DFT results

CsMgScF₆ [Imma, no. 74]
functional: HSE06 hybrid DFT
calculated minimum vertical gap between the valence and conduction bands: 8.70 eV
calculated E_g (with SOC): 8.57 eV